Simulation summary

At the DFT-r2SCAN level, AuPdRhV (P4mm, tetragonal) shows a calculated band gap of 0.00 eV. At the DFT-HSE06 level, ReFe15P64 (C2) shows a calculated band gap of 1.01 eV.